Calculated properties

With SCAN, we obtain for B2 thallium bromide a unit cell volume of 62.86 Å³, a number of formula units Z of 1 and a volume per atom of 31.43 Å³.
Calculations on Rb2CaMgAs2 (P-4m2, #115) with LDA yield a volume of the conventional unit cell (6 atoms) of 176.5 Å³ and a volume per atom of 29.42 Å³.
With PBE, we obtain for SiZrO4 (P-4m2, #115) a cell volume V (6 atoms) of 63.41 Å³.
With HSE06, we obtain for MnAl6 (Cmcm) a volume of the unit cell (Z = 4) of 418.8 Å³.
With r2SCAN, we obtain for La2AsP (P4/mmm, #123) a cell volume V of 115.3 Å³, a number of atoms in the cell of 4 and a volume per atom of 28.83 Å³.
With SevenNet-0 (machine-learned potential), we obtain for SiC (silicon carbide) (P3m1, #156) a volume of the unit cell (Z = 6) of 135.7 Å³.
Calculations on PbSiCSn (P3m1, #156) with PET-MAD-S 1.6 (machine-learned potential) yield a volume of the unit cell (Z = 1) of 87.92 Å³ and a volume per atom of 21.98 Å³.
Calculations on HoAuIn (P-62m, #189) with r2SCAN yield a unit cell volume of 201.3 Å³, a number of atoms in the cell of 9 and a volume per atom of 22.37 Å³.
With r2SCAN, we obtain for RbNaPtF6 (P312, #149) a volume of the unit cell of 165.7 Å³ and a number of formula units Z of 1.
Calculations on LaPd2Sn (Pnma, #62) with r2SCAN yield a unit-cell volume of 355.5 Å³ and a number of atoms in the cell of 16.
Calculations on BaAl2ZrO6 (P4/mmm, #123) with PBEsol yield a unit cell volume (Z = 1) of 103.8 Å³ and a volume per atom of 10.38 Å³.
Calculations on pseudobrookite magnesium dititanate with r2SCANh yield a unit cell volume of 360.0 Å³, a number of formula units Z of 4 and a volume per atom of 11.25 Å³.
With HSE06, we obtain for Pb2MgZnSe4 (Pm) a cell volume of 250.2 Å³ and a number of formula units Z of 1.
Calculations on Tb2Mn3CoSi4 (C222, #21) with PBEsol yield a conventional cell volume (Z = 2) of 296.1 Å³.
With r2SCAN, we obtain for AlScGa6N8 (C2/m, #12) a volume of the unit cell (32 atoms) of 304.8 Å³ and a volume per atom of 9.526 Å³.
Calculations on MgVF5 (C2/c, #15) with r2SCAN+U yield a unit cell volume of 343.8 Å³, a number of formula units Z of 4 and a volume per atom of 12.28 Å³.
With OFR2, we obtain for HfV3 (Fm-3m) a unit cell volume (Z = 4) of 240.6 Å³.
With r2SCAN, we obtain for W3MoGe (P4/nmm, #129) a cell volume V of 155.5 Å³, a number of formula units Z of 2 and a volume per atom of 15.55 Å³.
With PBEsol, we obtain for Ni4Al (Imma) a cell volume (20 atoms) of 218.4 Å³ and a volume per atom of 10.92 Å³.
Calculations on Ga2NP (R3m, #160) with r2SCAN yield a unit-cell volume (hexagonal axes, 12 atoms) of 187.9 Å³.
With PBEsol, we obtain for SrClF (strontium fluorochloride) (F-43m, #216) a unit cell volume of 268.6 Å³ and a number of formula units Z of 4.
Calculations on TiCrC (R3m, #160) with MACE-MPA-0 (machine-learned potential) yield a unit cell volume (hexagonal axes, 9 atoms) of 98.66 Å³ and a volume per atom of 10.96 Å³.
Calculations on Al5N2AsSb2 (Cm, #8) with PBEsol yield a unit cell volume (20 atoms) of 368.0 Å³.
With r2SCAN, we obtain for WRu2Al8 (C2/m, #12) a unit-cell volume of 316.3 Å³ and a number of formula units Z of 2.
With r2SCAN+D3(BJ)-ATM, we obtain for Y2CuAl3 (P3m1, #156) a unit cell volume (Z = 1) of 122.1 Å³.
Calculations on ScNaTe2 (P-3m1, #164) with LDA yield a cell volume of 107.6 Å³ and a number of formula units Z of 1.
With PBE, we obtain for Ti4AlN3 (P6_3/mmc, #194) a conventional cell volume of 182.2 Å³ and a number of formula units Z of 2.
With r2SCAN, we obtain for RbY2AgS4 (P-6m2) a unit cell volume of 196.5 Å³ and a number of atoms in the cell of 8.
Calculations on Sm3Pt4Al4 (Immm, #71) with PBE yield a volume of the unit cell of 434.9 Å³ and a number of atoms in the cell of 22.
Calculations on Sc11GaAl12N24 (Pm, #6) with HSE06 yield a cell volume V of 577.0 Å³, a number of formula units Z of 1 and a volume per atom of 12.02 Å³.
With PBE, we obtain for Pt2Pd (P-3m1, #164) a unit-cell volume (3 atoms) of 46.40 Å³.
Calculations on Ba2PtSn6 (P-3m1, #164) with r2SCAN+rVV10 yield a unit cell volume (9 atoms) of 254.9 Å³.